Calculated properties

Q: What does r2SCAN+U+rVV10 give for Li2MnBr6 (space group P-31m)?
A: The density of states effective mass for electrons is 4.6 m₀, the NC (300 K) is 2.5e+20 per cm³, the gap to the next-higher conduction band in the same spin channel is 0.00 eV, the energy of the opposite-spin conduction band minimum above the CBM is 2.25 eV, the hole eff. mass is 1.9 m₀ and the density-of-states mass md* for holes is 2.9 m₀.